Calculated properties

SrPt3O4 (space group Pm-3n) | r²SCAN | unit cell volume (16 atoms) 202.6 Å³
GaO₃Sc (space group C2/m) | GGA-PBE | conventional cell volume (20 atoms) 244.1 Å³ | volume per atom 12.20 Å³
rutile-type O₂W | r²SCAN | unit cell volume 66.55 Å³ | number of formula units Z 2
Ba₂O₆RuSn (space group Fm-3m) | r²SCAN | cell volume (Z = 4) 544.0 Å³
rock-salt HgS (space group Fm-3m) | DFT-LDA | unit cell volume (8 atoms) 157.8 Å³ | volume per atom 19.73 Å³
As (space group C2/m) | r2SCAN+D3(BJ) | volume of the unit cell (4 atoms) 86.71 Å³ | volume per atom 21.68 Å³
Ni₄Sn₁₃Yb₇ (space group P4/m) | r²SCAN | cell volume V (Z = 1) 558.2 Å³
Pd3B (space group R-3c) | r²SCAN | unit cell volume (hexagonal axes) 317.3 Å³ | number of atoms in the cell 24
CMoNTi (space group P4mm) | MACE-MPA-0 (machine-learned potential) | cell volume 81.29 Å³ | number of formula units Z 2
AsBaGeIr₂ (space group I4mm) | r²SCAN | volume of the unit cell (Z = 2) 217.3 Å³ | volume per atom 21.73 Å³
BiHf₂Ir₂Sb (space group P-4m2) | GGA-PBEsol | conventional cell volume 126.5 Å³ | number of atoms in the cell 6 | volume per atom 21.09 Å³
BaW2P2 (space group I4/mmm) | r²SCAN | cell volume (10 atoms) 209.3 Å³
V8O9 (space group Cm) | r2SCAN+U | unit cell volume (34 atoms) 347.8 Å³ | volume per atom 10.23 Å³
D023 Al₃Hf | DFT-LDA | volume of the conventional unit cell (16 atoms) 260.8 Å³
PbRbTe₂ (space group I4/mcm) | GGA-PBEsol | conventional cell volume (Z = 4) 574.4 Å³
MoNi₂O₅ (space group P-1) | r2SCAN+U | conventional cell volume (Z = 2) 186.9 Å³